According to rSCAN, CoTi (Pm-3m, #221) (remark: doubtful) has a magnetic moment of 0.90 μB/formula unit.
At the PBEsol+SOC level, ZrCoNiSi2 (I-4m2, #119) (remark: other calculations of this phase find no net moment) shows a total spin moment of 0.71 μB/formula unit.
According to DFT-r2SCAN, LiFeS2 (I-42d, #122) has a magnetic moment of 0.00 μB/formula unit.
At the r²SCAN+U level, CaGeN2 (P2_12_12_1, #19) shows a net moment of 0.00 μB per formula unit.
At the DFT-r2SCAN level, Sc4AlAs (I422) shows a total magnetic moment of 0.00 μB per formula unit.
According to r²SCAN+U, β′-lithium nickel phosphate has a total spin moment per formula unit of 0.00 μB.
At the r²SCAN+rVV10 level, Tl3InS2 (C2/m) shows a net moment of 0.00 μB/formula unit.
According to DFT-r2SCAN, CoPt2 (I4/mmm, #139) has a total magnetic moment per formula unit of 2.76 μB.
At the DFT-r2SCAN level, Tc5Si3 (P6_3/mcm, #193) shows a magnetic moment per formula unit of 0.00 μB.
At the r²SCAN+U+rVV10 level, SrCaMnAlO5 (Cm, #8) shows a total magnetic moment per formula unit of 0.00 μB.
According to DFT-r2SCAN, MgVF5 (C2/c, #15) (remark: the magnetic order is undecided) has a total magnetic moment of 2.00 μB/formula unit.
According to vdW-DF-C09, CoIr5 (P4/mmm, #123) (remark: another spin order may be lower) has a magnetic moment of 1.41 μB/formula unit.
According to DFT-r2SCAN, Tb6ThSe8 (Fm-3m, #225) (remark: 4f moments left out) has a magnetic moment per formula unit of 0.00 μB.
At the DFT-r2SCAN level, Ti4WCo5 (P4/mmm, #123) shows a magnetic moment per formula unit of 6.15 μB.
According to MS-PBEl, FeCoPt2Ni2 (P-6m2, #187) (remark: another spin order may be lower) has a total magnetic moment of 7.12 μB per formula unit.
According to DFT-r2SCAN, KLa2Te2 (P4/nmm, #129) has a total spin moment of 0.28 μB per formula unit.
At the DFT-r2SCAN level, TiMo2ZnC2 (P6_3/mmc, #194) shows a net moment per formula unit of 0.00 μB.
At the DFT-r2SCAN level, Zr2Zn3 (Cmcm, #63) shows a total magnetic moment of 0.00 μB/formula unit.
According to DFT-HSE06, Cr2NiPtN (P4/mmm, #123) (remark: another spin order may be lower) has a net magnetic moment per formula unit of 7.91 μB.
According to DFT-r2SCAN, CsAg2Fe3F12 (P1, #1) has a magnetic moment of 0.00 μB per formula unit.
According to r²SCAN+rVV10, 1T-MnSe2 (P-3m1) has a magnetic moment of 3.0 μB/formula unit.
According to r²SCAN+SOC, Sc2HfVO (P4/mmm, #123) (remark: not the ground state) has a magnetic moment per formula unit of 1.87 μB.
At the DFT-r2SCAN level, TiTaN (P4/nmm) shows a net moment of 0.00 μB/formula unit.
At the r²SCAN+U level, LiNiF4 (P2_1/c, #14) shows a magnetic moment of 1.00 μB/formula unit.